First-principles data

hexagonal ordered Hg0.5Zn0.5S0.5Se0.5 (space group P63mc); B3PW91; calculated band gap 1.45 eV
monoclinic titanium niobium carbide TiNb5C4 (space group C2/m); r2SCAN meta-GGA; phonon energy below which half of the resistivity at 77 K lies 19 meV